crystal & space group & method & result \\
\hline
ZrRhPdGa & I-4m2 & r2SCAN & modulus of the gallium nuclear quadrupole coupling e²Qq/h 6.68 MHz; highest-frequency Ga NQR line 3.34 MHz \\
Al2Au4MgSr & R-3m, rhombohedral & r2SCAN & modulus of the magnesium nuclear quadrupole coupling e²Qq/h 2.46 MHz; highest-frequency Mg NQR line 0.737 MHz; zz component of the Al electric-field-gradient tensor in its principal axis system 1.23 ×10²¹ V/m²; EFG asymmetry parameter η at the Al site 0.00; modulus of the aluminum nuclear quadrupole coupling e²Qq/h 4.37 MHz; highest-frequency Al NQR line 1.31 MHz \\
Ni14CuAl & Amm2 & r2SCAN & modulus of the aluminum nuclear quadrupole coupling e²Qq/h 1.86 MHz; highest-frequency Al NQR line 0.556 MHz \\
Zn2Ca & Imma, orthorhombic & r2SCAN & modulus of the zinc nuclear quadrupole coupling e²Qq/h 7.01 MHz; highest-frequency Zn NQR line 1.88 MHz \\
AuCu2RbS2 & C2/m, monoclinic & r2SCAN+rVV10 & modulus of the copper nuclear quadrupole coupling e²Qq/h 41.9 MHz; highest-frequency Cu NQR line 21.1 MHz; zz component of the S electric-field-gradient tensor in its principal axis system 6.23 ×10²¹ V/m²; EFG asymmetry parameter η at the S site 0.32; modulus of the sulfur nuclear quadrupole coupling e²Qq/h 10.4 MHz; highest-frequency S NQR line 5.31 MHz \\
C13H11N3OS & P-1, triclinic & r2SCAN+rVV10 & modulus of the sulfur nuclear quadrupole coupling e²Qq/h 36.9 MHz; highest-frequency S NQR line 19.0 MHz \\
PdNa2O2 & Immm, orthorhombic & r2SCAN & modulus of the oxygen nuclear quadrupole coupling e²Qq/h 5.56 MHz; highest-frequency O NQR line 1.62 MHz \\
Rh2NiNb2 & C2/m, monoclinic & r2SCAN & modulus of the nickel nuclear quadrupole coupling e²Qq/h 9.53 MHz; highest-frequency Ni NQR line 5.37 MHz; zz component of the Rh electric-field-gradient tensor in its principal axis system 1.38 ×10²¹ V/m²; EFG asymmetry parameter η at the Rh site 0.84 \\
Ga3Pt4ZrCa2 & P-4m2, tetragonal & r2SCAN & modulus of the zirconium nuclear quadrupole coupling e²Qq/h 18.3 MHz; highest-frequency Zr NQR line 5.50 MHz \\
PbInBaH & P3m1, trigonal & r2SCAN+rVV10 & modulus of the indium nuclear quadrupole coupling e²Qq/h 92.2 MHz; highest-frequency In NQR line 15.4 MHz; zz component of the Pb electric-field-gradient tensor in its principal axis system -23.6 ×10²¹ V/m²; EFG asymmetry parameter η at the Pb site 0.00; zz component of the H electric-field-gradient tensor in its principal axis system 0.31 ×10²¹ V/m²; EFG asymmetry parameter η at the H site 0.00 \\
ThCs2Cl6 & P-3m1, trigonal & r2SCAN+rVV10 & modulus of the thorium nuclear quadrupole coupling e²Qq/h 769 MHz; highest-frequency Th NQR line 231 MHz; zz component of the Cl electric-field-gradient tensor in its principal axis system 2.24 ×10²¹ V/m²; EFG asymmetry parameter η at the Cl site 0.64; modulus of the chlorine nuclear quadrupole coupling e²Qq/h 4.42 MHz; highest-frequency Cl NQR line 2.35 MHz \\
InAu3Pd & Cmcm, orthorhombic & r2SCAN & modulus of the indium nuclear quadrupole coupling e²Qq/h 56.0 MHz; highest-frequency In NQR line 9.33 MHz \\
MoTiB & Cmcm, orthorhombic & r2SCAN & modulus of the molybdenum nuclear quadrupole coupling e²Qq/h 1.28 MHz; highest-frequency Mo NQR line 0.344 MHz; zz component of the B electric-field-gradient tensor in its principal axis system 0.04 ×10²¹ V/m² \\
SnAgGeO5 & C2/c, monoclinic & r2SCAN & modulus of the germanium nuclear quadrupole coupling e²Qq/h 22.0 MHz; highest-frequency Ge NQR line 3.66 MHz \\
Al2Ir2FeHf2Mg & P-4m2, tetragonal & r2SCAN & modulus of the hafnium nuclear quadrupole coupling e²Qq/h 631 MHz; highest-frequency Hf NQR line 125 MHz; zz component of the Fe electric-field-gradient tensor in its principal axis system -0.81 ×10²¹ V/m²; EFG asymmetry parameter η at the Fe site 0.00; zz component of the Al electric-field-gradient tensor in its principal axis system -0.19 ×10²¹ V/m² \\
TiGdBa3S6 & R-3c, rhombohedral & r2SCAN+rVV10 & modulus of the gadolinium nuclear quadrupole coupling e²Qq/h 652 MHz; highest-frequency Gd NQR line 326 MHz; zz component of the Ti electric-field-gradient tensor in its principal axis system -7.33 ×10²¹ V/m²; EFG asymmetry parameter η at the Ti site 0.00; modulus of the titanium nuclear quadrupole coupling e²Qq/h 43.7 MHz; highest-frequency Ti NQR line 9.37 MHz \\